Computed values

Li₃PS₂O₂ (Fmm2)
functional: LDA
remark: doubtful: it relaxed to a cell whose proportions differ from the given one's by over 8%
volume of the unit cell (32 atoms): 417.7 Å³
volume per atom: 13.05 Å³

Pb₂Sn₂S₂TeSe (Pm)
functional: PBE
cell volume V: 235.1 Å³
number of formula units Z: 1